Computed values

compound & space group & functional & remark & highest optical phonon frequency at Γ [cm-1] \\
\hline
Cd3HgS2Se2 & R3m & SevenNet-0 (machine-learned potential) & without LO-TO splitting & 264 \\